Calculated properties

We ran r²SCAN+rVV10 with HSE06 band edges on Ba<sub>2</sub>ZnSb<sub>2</sub>(110) (Ibam)/KYS<sub>2</sub>(0001) (R-3m) and found that its valence-band offset (Ba<sub>2</sub>ZnSb<sub>2</sub> minus KYS<sub>2</sub>) is 2.18 eV and its conduction-band offset (Ba<sub>2</sub>ZnSb<sub>2</sub> minus KYS<sub>2</sub>) is -0.46 eV. When AlInAs<sub>2</sub>(100) (P-4m2) [zincblende (110)]/CdP<sub>2</sub>(100) (Pna2<sub>1</sub>) is calculated with r²SCAN+rVV10 with HSE06 band edges, the valence-band offset (AlInAs<sub>2</sub> minus CdP<sub>2</sub>) is 0.25 eV and the conduction-band offset (AlInAs<sub>2</sub> minus CdP<sub>2</sub>) is -0.47 eV. When Sr<sub>2</sub>ZnN<sub>2</sub>(001) (I4/mmm)/WO<sub>3</sub>(001) (P4/nmm) is calculated with r²SCAN+rVV10 with HSE06 band edges, the valence-band offset (Sr<sub>2</sub>ZnN<sub>2</sub> minus WO<sub>3</sub>) is 1.97 eV and the conduction-band offset (Sr<sub>2</sub>ZnN<sub>2</sub> minus WO<sub>3</sub>) is 1.93 eV. When Ga<sub>2</sub>AsP(100) (P-4m2) [zincblende (110)]/GaP(110) (F-43m) is calculated with r²SCAN+rVV10 with HSE06 band edges (remark: not checked against measurements), the valence-band offset (Ga<sub>2</sub>AsP minus GaP) is 0.37 eV and the conduction-band offset (Ga<sub>2</sub>AsP minus GaP) is -0.08 eV. We ran r²SCAN+rVV10 with HSE06 band edges on Sr<sub>3</sub>SiO(010) (Pnma)/SiO<sub>2</sub>(10-11) (P3<sub>2</sub>21), lattice match 3 and found that its valence-band offset (Sr<sub>3</sub>SiO minus SiO<sub>2</sub>) is 5.86 eV and its conduction-band offset (Sr<sub>3</sub>SiO minus SiO<sub>2</sub>) is -1.32 eV. When BaZnOS(010) (Cmcm)/OsAl<sub>2</sub>(001) (I4/mmm) is calculated with r²SCAN+rVV10 with HSE06 band edges, the valence-band offset (BaZnOS minus OsAl<sub>2</sub>) is -2.29 eV and the conduction-band offset (BaZnOS minus OsAl<sub>2</sub>) is 0.05 eV. We ran r²SCAN+rVV10 with HSE06 band edges on Pnma SrCaSn(100) on P63/mmc MoTe2(0001) and found that its valence-band offset (SrCaSn minus MoTe<sub>2</sub>) is 0.955 eV and its conduction-band offset (SrCaSn minus MoTe<sub>2</sub>) is 0.365 eV. We ran r²SCAN+rVV10 with HSE06 band edges on SiC(100) (F-43m)/LaN(100) (Fm-3m) and found that its valence-band offset (SiC minus LaN) is -0.536 eV and its conduction-band offset (SiC minus LaN) is 1.05 eV. We ran r²SCAN+rVV10 with HSE06 band edges on CuGaSe<sub>2</sub>(110) (I-42d)/InGaSb<sub>2</sub>(100) (P-4m2) [zincblende (110)] and found that its valence-band offset (CuGaSe<sub>2</sub> minus InGaSb<sub>2</sub>) is -0.90 eV and its conduction-band offset (CuGaSe<sub>2</sub> minus InGaSb<sub>2</sub>) is 0.35 eV. We ran r²SCAN+rVV10 with HSE06 band edges on NdGaO<sub>3</sub>(100) (Pnma)/HfSe<sub>3</sub>(001) (P2<sub>1</sub>/m) (remark: 4f levels left out) and found that its valence-band offset (NdGaO<sub>3</sub> minus HfSe<sub>3</sub>) is -1.62 eV and its conduction-band offset (NdGaO<sub>3</sub> minus HfSe<sub>3</sub>) is 3.23 eV. We ran r²SCAN+rVV10 with HSE06 band edges on CaS(100) (Fm-3m)/La<sub>2</sub>O<sub>2</sub>Te(101) (I4/mmm), lattice match 2 and found that its valence-band offset (CaS minus La<sub>2</sub>O<sub>2</sub>Te) is -1.11 eV and its conduction-band offset (CaS minus La<sub>2</sub>O<sub>2</sub>Te) is -0.336 eV. When I-42d ZnGeAs2(100) on F-43m AlP(100), fit 2 is calculated with r²SCAN+rVV10 with HSE06 band edges (remark: not checked against measurements), the valence-band offset (ZnGeAs<sub>2</sub> minus AlP) is 1.22 eV and the conduction-band offset (ZnGeAs<sub>2</sub> minus AlP) is -0.02 eV. When GaAs(111)A (F-43m)/GaP(111)B (F-43m), lattice match 3 is calculated with HSE (remark: not checked against measurements), the valence-band offset (GaAs minus GaP) is 0.54 eV and the conduction-band offset (GaAs minus GaP) is -0.34 eV. We ran r²SCAN+rVV10 with HSE06 band edges on RuS<sub>2</sub>(100) (Pa-3)/AlGaAs<sub>2</sub>(001) (P-4m2) [zincblende (100)] and found that its valence-band offset (RuS<sub>2</sub> minus AlGaAs<sub>2</sub>) is -0.883 eV and its conduction-band offset (RuS<sub>2</sub> minus AlGaAs<sub>2</sub>) is -0.884 eV. We ran r²SCAN+rVV10 with dielectric-dependent hybrid r²SCAN band edges on F-43m ZnSe(110) on P-4m2 AlInAs2(112) [zincblende (110)], fit 2 (remark: not checked against measurements) and found that its valence-band offset (ZnSe minus AlInAs<sub>2</sub>) is -0.93 eV and its conduction-band offset (ZnSe minus AlInAs<sub>2</sub>) is 0.22 eV. When TmN(100) (Fm-3m)/MoSe<sub>2</sub>(0001) (P6<sub>3</sub>/mmc) is calculated with r²SCAN+rVV10 with HSE06 band edges (remark: 4f levels left out), the valence-band offset (TmN minus MoSe<sub>2</sub>) is 0.73 eV and the conduction-band offset (TmN minus MoSe<sub>2</sub>) is 0.26 eV. When Dy<sub>2</sub>O<sub>3</sub>(110) (Ia-3)/InGaAs<sub>2</sub>(112) (P-4m2) [zincblende (110)] is calculated with r²SCAN+rVV10 with HSE06 band edges (remark: 4f levels left out), the valence-band offset (Dy<sub>2</sub>O<sub>3</sub> minus InGaAs<sub>2</sub>) is -2.57 eV and the conduction-band offset (Dy<sub>2</sub>O<sub>3</sub> minus InGaAs<sub>2</sub>) is 2.37 eV. When PbBrF(001) (P4/nmm)/GaAs(100) (F-43m), lattice match 2 is calculated with r²SCAN+rVV10 with HSE06 band edges, the valence-band offset (PbBrF minus GaAs) is -2.88 eV and the conduction-band offset (PbBrF minus GaAs) is -0.930 eV. When SrSb<sub>2</sub>O<sub>6</sub>(10-12) (P-31m)/Se(10-10) (P3<sub>1</sub>21) is calculated with r²SCAN+rVV10 with HSE06 band edges, the valence-band offset (SrSb<sub>2</sub>O<sub>6</sub> minus Se) is -2.54 eV and the conduction-band offset (SrSb<sub>2</sub>O<sub>6</sub> minus Se) is 0.74 eV. When F-43m ZnS(110) on F-43m BeSe(100), fit 2 is calculated with r²SCAN+rVV10 with HSE06 band edges, the valence-band offset (ZnS minus BeSe) is -0.968 eV and the conduction-band offset (ZnS minus BeSe) is -0.899 eV. We ran r²SCAN+rVV10 with HSE06 band edges on HfO<sub>2</sub>(010) (Pbca)/SrCaSi(001) (Pnma) and found that its valence-band offset (HfO<sub>2</sub> minus SrCaSi) is -4.29 eV and its conduction-band offset (HfO<sub>2</sub> minus SrCaSi) is 0.879 eV. We ran r²SCAN+rVV10 with HSE06 band edges on Pmc21 ScAlN2(010) [wurtzite (10-10)] on Fd-3m Ge(111), fit 3 and found that its valence-band offset (ScAlN<sub>2</sub> minus Ge) is -2.65 eV and its conduction-band offset (ScAlN<sub>2</sub> minus Ge) is 0.885 eV. When K<sub>2</sub>PdCl<sub>6</sub>(111) (Fm-3m)/InGa<sub>3</sub>N<sub>4</sub>(010) (Cm) [wurtzite (11-20)] is calculated with r²SCAN+rVV10 with HSE06 band edges, the valence-band offset (K<sub>2</sub>PdCl<sub>6</sub> minus InGa<sub>3</sub>N<sub>4</sub>) is -1.03 eV and the conduction-band offset (K<sub>2</sub>PdCl<sub>6</sub> minus InGa<sub>3</sub>N<sub>4</sub>) is -1.08 eV. When BeF<sub>2</sub>(10-10) (P3<sub>1</sub>21)/Ca<sub>2</sub>GeO<sub>4</sub>(100) (Pnma) is calculated with r²SCAN+rVV10 with HSE06 band edges, the valence-band offset (BeF<sub>2</sub> minus Ca<sub>2</sub>GeO<sub>4</sub>) is -3.50 eV and the conduction-band offset (BeF<sub>2</sub> minus Ca<sub>2</sub>GeO<sub>4</sub>) is 2.11 eV.